C13H16O4S [P21] by r2SCAN+rVV10 → EFG tensor eigenvalue Vzz for S -1.69 ×10²¹ V/m², S quadrupolar asymmetry parameter ηQ 0.25, absolute value of the nuclear quadrupole coupling constant of sulfur 2.83 MHz, highest nuclear quadrupole resonance frequency of sulfur 1.43 MHz
K2InGaF6 [R-3] by r2SCAN + SOC → spin splitting of the valence band 0.00 meV, spin-splitting coefficient αVB 0.00 eV Å, conduction-band spin splitting Δc 0.00 meV, linear spin-splitting coefficient of the conduction band 0.00 eV Å
TlCdBr3 [Pnma] by r2SCAN+rVV10 → C44 12.8 GPa, C55 10.6 GPa, C66 17.8 GPa
LiPN2 [I-42d] by r2SCAN meta-GGA → strongest IR peak position 1012 cm⁻¹, integrated molar absorption coefficient of the strongest IR band 1470 km/mol, total infrared intensity 4746 km/mol, highest longitudinal-optic (LO) polar mode frequency 1181 cm⁻¹
NaIn3 [C2/m], temperature: melting, phases: both by ab initio molecular dynamics (r2SCAN, at a learned potential's melting point) → volume per atom of the crystalline phase at the predicted melting temperature (DFT-MD) 29.66 Å^3/atom
YSc2Rh9 [R-3m] by r2SCAN meta-GGA → density of states at the Fermi energy 0.91 per eV per atom
R-3m MgCN2(01-12) on top of Imma Zn2SnO4(101) [spinel (111)] by r2SCAN+rVV10 → ideal work of separation (W_sep) 1.14 J m⁻², d_min (film–substrate) 1.97 angstrom, potential step due to the interface dipole -0.00177 eV
BaAg2VSe3S [P1] by r2SCAN+rVV10 → mean Bader charge on silver atoms 0.31 e, mean Bader charge on barium atoms 1.49 e, mean Bader charge on vanadium atoms 1.46 e, mean Bader charge on selenium atoms -0.87 e, mean Bader charge on sulfur atoms -0.96 e